DFT results

Crystal, Symmetry, Functional, Conventional cell volume [Å³], Number of formula units Z
Au2PbP2, Cmcm, r²SCAN+rVV10, 416.6, 4